Compound  Space group  Case  Method  Remark  Result
F2 H4 O1  No. 14  -  r2SCAN+rVV10  -  E_above_hull 0.0 meV/atom; E_coh 3.46 eV/atom; ρ 1.82 g/cm^3
Ir1 Ru3  No. 12  -  DFT (PBEsol)  -  volume 13.5 Å³/atom
Ag3 Hf1 Na1 Se4  No. 215  -  r2SCAN+rVV10  -  frequency of the highest phonon mode 251 1/cm; highest zone-center longitudinal optical phonon frequency 251 1/cm; arithmetic mean of the phonon frequencies 123 1/cm; Debye characteristic temperature from the first moment of the phonon spectrum 236 K; largest phonon DOS gap 61 1/cm; phonon zero-point energy EZP 22.9 meV/atom
F13 Rb1 Sb4  No. 87  negative charge carriers (e⁻)  HSE06 + SOC  -  thermoelectric power at 600 K and a carrier density of 1e+18 cm⁻³ -699 μV/K; thermoelectric power at 600 K and a carrier density of 1e+19 cm⁻³ -500 μV/K; thermoelectric power at 600 K and a carrier density of 1e+20 cm⁻³ -304 μV/K; thermoelectric power at 600 K and a carrier density of 1e+21 cm⁻³ -119 μV/K
Co1 Cu2 Sc4  No. 65  -  r2SCAN meta-GGA  -  3d-projected electron count per Sc site in the occupied bands 1.9; occupied Sc 3d band centre relative to EF -1.70 eV; 3d-projected electron count per Co site in the occupied bands 7.9; occupied Co 3d band centre relative to EF -1.90 eV; 3d-projected electron count per Cu site in the occupied bands 9.6; occupied Cu 3d band centre relative to EF -3.63 eV
Ag1 Te2  No. 164  -  optB86b-vdW  -  magnetization M 0.00 μB per atom
Ga1 S3 Te4 Y8  No. 166  -  r2SCAN+rVV10  metallic, and in good metals electrons carry most of the heat  B/G 1.61; longitudinal acoustic velocity 4.92 km/s; transverse elastic wave velocity vt 2.87 km/s; Debye-averaged speed of sound 3.18 km/s; θ_Debye 322 K; glass limit of κ_lat 0.69 W/m·K
Se4 Te1 Zn5  No. 139  -  MACE-MPA-0 (machine-learned potential)  -  B0 63 GPa
Cu2 Sr1 Zn5  No. 71  -  r2SCAN meta-GGA  -  absolute value of eQV_zz/h at the copper nucleus 3.06 MHz; highest Cu NQR frequency 1.59 MHz
O5 Ti4  No. 87  -  r2SCAN+U  -  splitting between the top valence band and the next same-spin band 0.05 eV
quartz-type boron arsenate  -  substitutional Cl on the O site (Cl_O), site 6c at 0.13 0.72 0.29  HSE06 hybrid DFT  -  (+/-) level relative to the valence band maximum 4.09 eV; (+/-) level's depth below the conduction band minimum 2.48 eV
Au1 Fe4 Rh5  No. 123  -  r2SCAN meta-GGA  -  first-neighbor distance r(Fe–Rh) 2.51 Å; first-neighbor distance r(Rh–Au) 2.83 Å